Computed values

With PBEsol, we obtain for NbRu4Ge3 (Pmmm) a volume of the unit cell (Z = 1) of 112.0 Å³ and a volume per atom of 14.00 Å³.

With r2SCAN, we obtain for Li2YAu4 (I4/mmm) a volume of the unit cell of 255.2 Å³, a number of formula units Z of 2 and a volume per atom of 18.23 Å³.